Ti2Fe2Ir2ZnSi (space group P-4m2)
functional: r2SCAN meta-GGA
total magnetic moment per formula unit: 0.00 μB

Mo₅Ge₃ (space group I4/mcm, no. 140)
functional: DFT (PBEsol)
magnetic moment per formula unit: 0.00 μB

L12 GaFe₃ (space group Pm3̄m, no. 221)
functional: LAK
magnetic moment: 7.48 μB/formula unit

TlSbSe₂ (space group C2/m, no. 12)
functional: r2SCAN+rVV10
magnetic moment per formula unit: 0.00 μB

AgMg₄Ba (space group Pmma, no. 51)
functional: r2SCAN meta-GGA
magnetic moment: 0.00 μB per formula unit

CrBeLa₃S₇ (space group P6₃, no. 173)
functional: r2SCAN meta-GGA
magnetic moment per formula unit: 0.00 μB

Cu₃NiLa₂ (space group Imm2, no. 44)
functional: r2SCAN meta-GGA
magnetic moment per formula unit: 0.00 μB

CuBe2BSe4 (space group I-42m)
functional: r2SCAN+rVV10
magnetic moment: 0.00 μB/formula unit

WB₂O₆ (space group P2/c, no. 13)
functional: r2SCAN meta-GGA
magnetic moment: 0.00 μB per formula unit

NH4GeBr3 (space group R3)
functional: r2SCAN+rVV10
magnetic moment: 0.00 μB/formula unit

Fe₂Sr₃O₅ (space group Immm, no. 71)
functional: LDA+U
remark: other calculations of this phase find no net moment
total magnetic moment: 7.99 μB per formula unit

Nb29N50 (space group Amm2)
functional: r2SCAN meta-GGA
remark: the magnetic order is undecided
net moment per formula unit: 3.51 μB

zinc selenide
functional: HSE06+D3
total magnetic moment: 0.00 μB per formula unit

AuNaCs₂ (space group R3̄m, no. 166)
functional: DFT (PBE)
magnetic moment: 0.00 μB/formula unit

HgNd₂GeO₆ (space group P4/mmm, no. 123)
functional: DFT (PBEsol)
remark: another spin order may be lower
total magnetic moment: 6.74 μB/formula unit

Al₆Fe₆Nb (space group Immm, no. 71)
functional: r2SCAN meta-GGA
total magnetic moment: 12.18 μB/formula unit